Computed values

DFT-r2SCAN predicts that tetragonal NbAu4 [I4/mmm] (remark: metallic, and in good metals electrons carry most of the heat) has a K/μ of 5.45, a longitudinal sound velocity of 3.47 km s⁻¹, a shear wave velocity of 1.33 km s⁻¹, an average speed of sound of 1.51 km s⁻¹, a θ_Debye of 173 K and a lower limit of lattice thermal conductivity of 0.51 W/m·K. DFT-r2SCAN predicts that hexagonal HfTiSnC [P6_3mc] (remark: metallic, and in good metals electrons carry most of the heat) has a K/μ of 1.50, a longitudinal sound velocity of 5.45 km s⁻¹, a shear wave velocity of 3.24 km s⁻¹, an average speed of sound of 3.58 km s⁻¹, a θ_Debye of 422 K and a lower limit of lattice thermal conductivity of 1.0 W/m·K. DFT-r2SCAN gives V4CrGa4 [I4/mmm] (remark: metallic, and in good metals electrons carry most of the heat) a K/μ of 1.97, a longitudinal sound velocity of 5.64 km s⁻¹, a shear wave velocity of 3.11 km s⁻¹, an average speed of sound of 3.46 km s⁻¹, a θ_Debye of 428 K and a lower limit of lattice thermal conductivity of 1.1 W/m·K. DFT-r2SCAN gives cubic V3Co20B6 [Fm-3m] (remark: metallic, and in good metals electrons carry most of the heat) a K/μ of 2.06, a longitudinal sound velocity of 6.90 km s⁻¹, a shear wave velocity of 3.75 km s⁻¹, an average speed of sound of 4.18 km s⁻¹, a θ_Debye of 585 K and a lower limit of lattice thermal conductivity of 1.8 W/m·K.